{"compound": "AlIn3Se10", "space_group": "P1", "method": "rev-vdW-DF2", "volume of the conventional unit cell [Å³]": 378.5, "number of formula units Z": 1}
{"compound": "BaAg2HfSe4 (barium silver hafnium selenide)", "space_group": "I222, #23", "method": "hybrid DFT (HSE06)", "volume of the conventional unit cell [Å³]": 458.3, "number of formula units Z": 2}
{"compound": "Hf2Mn3Ge (hafnium manganese germanide)", "space_group": "R-3m, #166", "method": "DFT (r2SCAN)", "volume of the conventional unit cell (hexagonal axes) [Å³]": 283.5, "number of formula units Z": 3}
{"compound": "Sr-Cu compound SrCu", "space_group": "P6_3/mmc, #194", "method": "DFT (PBEsol)", "volume of the conventional unit cell [Å³]": 239.2, "number of formula units Z": 4}
{"compound": "Mn-Co-Ir compound Mn4CoIr7", "space_group": "C2, #5", "method": "MACE-MPA-0 (machine-learned potential)", "remark": "not the ground state", "volume of the conventional unit cell [Å³]": 323.4, "number of formula units Z": 2}
{"compound": "V3Ag", "space_group": "Pm-3m", "method": "r2SCAN+rVV10", "volume of the conventional unit cell [Å³]": 56.73, "number of atoms in the cell": 4}
{"compound": "B20 cobalt monosilicide", "method": "RPBE", "volume of the conventional unit cell (Z = 4) [Å³]": 88.56}
{"compound": "FeNiGeSi", "space_group": "P2_1, #4", "method": "DFT (PBE)", "volume of the conventional unit cell (Z = 2) [Å³]": 95.70, "volume per atom [Å³]": 11.96}
{"compound": "K2PtS2 (potassium platinum sulfide)", "space_group": "Immm, #71", "method": "HSEsol", "volume of the conventional unit cell (10 atoms) [Å³]": 235.1, "volume per atom [Å³]": 23.51}
{"compound": "YMn2Si2 (yttrium manganese silicide)", "space_group": "I4/mmm, #139", "method": "DFT (r2SCAN)", "volume of the conventional unit cell [Å³]": 158.0, "number of formula units Z": 2}
{"compound": "In6AsSb5", "space_group": "Cm, #8", "method": "DFT (PBE)", "volume of the conventional unit cell (24 atoms) [Å³]": 847.8}
{"compound": "CaYCo2Ge2 (calcium yttrium cobalt germanide)", "space_group": "P-3m1, #164", "method": "DFT (PBEsol)", "volume of the conventional unit cell (6 atoms) [Å³]": 108.9}
{"compound": "MgCd4TeS4", "space_group": "I-4", "method": "r2SCAN+rVV10", "volume of the conventional unit cell [Å³]": 522.2, "number of formula units Z": 2}
{"compound": "BaCdAsF", "space_group": "P4/nmm, #129", "method": "DFT (r2SCAN)", "volume of the conventional unit cell [Å³]": 187.6, "number of formula units Z": 2}
{"compound": "NaAcRe2O6 (sodium actinium rhenium oxide)", "space_group": "Cmcm, #63", "method": "DFT (r2SCAN)", "volume of the conventional unit cell [Å³]": 499.2, "number of formula units Z": 4}
{"compound": "K2SrH2Br2", "space_group": "P4/mmm", "method": "PBEsol+D3", "volume of the conventional unit cell [Å³]": 213.7, "number of atoms in the cell": 7}
{"compound": "Rb2CuTaSe4 (rubidium copper tantalum selenide)", "space_group": "Fddd, #70", "method": "r2SCAN+rVV10", "volume of the conventional unit cell [Å³]": 1932, "number of atoms in the cell": 64}
{"compound": "Al2PSb", "space_group": "Cm, #8", "method": "DFT (PBEsol)", "volume of the conventional unit cell [Å³]": 390.4, "number of formula units Z": 4}
{"compound": "MgCuTeF", "space_group": "P4/nmm, #129", "method": "DFT (PBEsol)", "volume of the conventional unit cell [Å³]": 131.2, "number of formula units Z": 2, "volume per atom [Å³]": 16.40}
{"compound": "Ca2AgCuS4 (calcium silver copper sulfide)", "space_group": "C2/m, #12", "method": "DFT (r2SCAN)", "volume of the conventional unit cell [Å³]": 335.8, "number of atoms in the cell": 16}
{"compound": "Ru-Co-Cu compound RuCoCu", "space_group": "P-3m1, #164", "method": "SevenNet-0 (machine-learned potential)", "volume of the conventional unit cell (Z = 2) [Å³]": 74.56, "volume per atom [Å³]": 12.43}
{"compound": "HfMo2VC4", "space_group": "P4/mmm", "method": "DFT (PBEsol)", "volume of the conventional unit cell [Å³]": 82.43, "number of atoms in the cell": 8, "volume per atom [Å³]": 10.30}
{"compound": "Hf2Pt2S3Se5", "space_group": "P3m1, #156", "method": "HSE06+D3", "volume of the conventional unit cell [Å³]": 270.9, "number of formula units Z": 1}
{"compound": "Pd-Zn-Al compound Pd3Zn3Al2", "space_group": "Pmm2, #25", "method": "DFT (PBE)", "volume of the conventional unit cell (Z = 1) [Å³]": 118.1}